r2SCAN0 predicts that chalcopyrite AgAlSe2 (+1.6% strain applied along the [110] axis) has a calculated band gap of 3.27 eV. When unstrained AgAlSe2 (chalcopyrite, I-42d) is measured, the band gap is 2.55 eV. r2SCAN+U predicts that TaVO4 (P21/c) has a m*_DOS (electrons) of 3.2 m_0, an effective DOS Nc (T = 300 K) of 1.5e+20 cm⁻³, an energy separation to the next conduction band of the same spin of 0.50 eV, a hole eff. mass of 7.0 m_0, a valence-band density-of-states effective mass of 9.1 m_0 and a valence band effective density of states Nv at 300 K of 6.8e+20 cm⁻³. DFT (r2SCAN) predicts that orthorhombic SrCo2Sn8 (001) (Cccm) (terminated by a half layer of Sr2Sn2 over Sn) has a surface energy of 0.64 J/m^2. DFT (r2SCAN) gives orthorhombic Ir5Pd (Cmmm) an electronic density of states at the Fermi level N(EF) of 1.09 per eV per atom. hybrid DFT (HSE06) gives tetragonal CaCu2Si2 (I4/mmm) a calculated band gap of 0.00 eV. r2SCAN+rVV10 predicts that amorphous Hf45Si28Mg18Ti9 oxide (remark: a learned potential made the glass) has a phonon heat capacity Cv(500 K) in the harmonic approximation of 0.478 J/(g K) and a phonon heat capacity Cv(600 K) in the harmonic approximation of 0.499 J/(g K). DFT (r2SCAN) gives tetragonal Hf2CoSi2 (P4/mbm) a mean atomic volume of 15.4 A^3/atom. a learned potential gives non-crystalline Si0.57Y0.3Sc0.13O1.233N0.368 a density (d) of 3.599 g cm⁻³, an atomic density of 76.803 atoms/nm³ and an average cation coordination number of 5.011. hybrid DFT (HSE06) gives a Si–Si defect pair (Si_As–Si_As) in ZB GaAs an E_bind for Si_As⁻¹ + Si_As⁻¹ + 2 h⁺ ⇌ (Si_As–Si_As)⁰ (positive if bound) of 0.16 eV, an E_bind for Si_As⁻¹ + Si_As⁻¹ + h⁺ ⇌ (Si_As–Si_As)⁻¹ (positive if bound) of 0.05 eV and an E_bind for Si_As⁻¹ + Si_As⁻¹ ⇌ (Si_As–Si_As)⁻² (positive if bound) of -0.28 eV. DFT (r2SCAN) predicts that Sc5Ru3 (P4/mmm) has a bulk modulus B of 95 GPa. hybrid DFT (HSE06) gives the (010) surface of BaNdSn2S6 (Pmc21) (ending in S over S and Ba, from the bulk band edges) (remark: 4f levels left out) a surface electron affinity (EA) of 4.87 eV. DFT (r2SCAN) predicts that rhombohedral KAsTe (R-3m) has a mean atomic volume of 37.7 A^3/atom. optB86b-vdW+U predicts that monoclinic MgZn2Cl6 (C2/m) has a calculated band gap of 4.61 eV. HSE06+SOC predicts that GaP/Al0.25Ga0.75P on GaP(001) has a conduction band step from the first layer to the second layer of -0.139 eV, a valence band step from the second layer to the first layer of 0.147 eV, a calculated energy gap of the first layer of 2.218 eV and a calculated energy gap of the second layer of 2.226 eV. r2SCAN with HSE06 band edges predicts that an In vacancy (V_In) in monoclinic YIn3S6 (P2_1/m) (Wyck. 2e, frac. coords [0.6, 0.25, 0.17]) (remark: further charges may be stable) has a charge-state transition level (+1/-3) referenced to the VBM of 1.00 eV and a charge-state transition level (+1/-3) under the CBM of 0.97 eV. DFT (r2SCAN) predicts that α-quartz SiO2 (P3221) (at 4 GPa) has a volume change of -7.981 %. DFT (r2SCAN) predicts that CaSc2O4 (Fd-3m) has a c44 of 77.18 GPa, a VRH Poisson's ratio of 0.341, a polycrystalline longitudinal sound velocity of 7.884 km/s, a polycrystalline transverse sound velocity of 3.876 km/s and an elastic Debye temperature θD of 546.8 K. r2SCANh predicts that Mo2Si2O7 (C2/m) has a net magnetization of 0.00 μ_B/atom. DFT (r2SCAN) predicts that monoclinic RbLiScF5 (C2/c) has an E_f of -3.69 eV atom⁻¹. r2SCAN+rVV10 predicts that monoclinic ordered SeI0.5Br0.5 (C2/c) has a valence-band density-of-states effective mass of 2.2 m_0, a valence band effective density of states Nv at 300 K of 7.9e+19 cm⁻³ and an energy offset between the first and second valence bands of 0.08 eV. DFT (r2SCAN) gives rhombohedral Fe4Ru8GaSi3 (R-3m) a 4p orbital population per Ga atom (occupied states) of 2.4, a mean energy of the filled gallium 4p states measured from the Fermi level of -3.87 eV, a 3p orbital population per Si atom (occupied states) of 2.8 and a mean energy of the filled silicon 3p states measured from the Fermi level of -4.65 eV. DD-RSH-CAM predicts that GaAl4As5 (I-4) has a calculated band gap of 2.20 eV. DFT (r2SCAN) gives triclinic Ag4TeSe2 (P1) an elastic tensor component C44 of 8.8 GPa, an elastic tensor component C55 of 15.3 GPa, an elastic tensor component C66 of 9.9 GPa, an elastic tensor component C14 of 0.4 GPa, an elastic tensor component C15 of 0.4 GPa and an elastic tensor component C16 of 2.0 GPa. DFT (r2SCAN) gives CaNi2Al4 (Pnma) a ρλ product along the least favorable axis of 46.1 ×10⁻¹⁶ Ω m². DFT (r2SCAN) gives YPt4Ga (Cmcm) a N(EF) including spin-orbit coupling of 0.39 per eV per atom. DFT (r2SCAN) predicts that monoclinic RbPdF4 (C2/c) has a maximum spin moment within an atomic sphere of 0.52 μB and a total energy of the lowest non-AM ordering minus that of the lowest AM ordering of -0.2 meV per magnetic atom. hybrid DFT (HSE06) predicts that TiVMn2S8 (P1) (remark: doubtful: it includes the strain energy of another functional's geometry) has an energy per atom referenced to the P-1-ordered phase with 67% unlike pairs of -2.883 meV/atom. hybrid DFT (HSE06) gives trigonal SrGaNpO6 (P-31c) a calculated band gap of 2.97 eV. r2SCAN+SOC gives monoclinic Ca3OTe2 (C2/c) a SOC-corrected r2SCAN band gap of 2.54 eV. HSE06+SOC gives monoclinic Ag3SbSe2S2 (C2) a Seebeck coefficient α at 600 K without doping of -437 uV/K and a Seebeck coefficient α at 900 K without doping of -339 uV/K. DFT (r2SCAN) predicts that La3AgAu (Cmcm) (remark: metallic, and in good metals electrons carry most of the heat) has a B/G ratio of 2.24, a vl of 2.98 km/s, a transverse acoustic velocity of 1.58 km/s, an average elastic wave velocity vm of 1.76 km/s, a Debye temperature of 170 K and a minimum lattice contribution to the thermal conductivity of 0.36 W/mK. DFT (r2SCAN) predicts that monoclinic LiInW2O8 (C2/c) has a bulk modulus B of 101 GPa.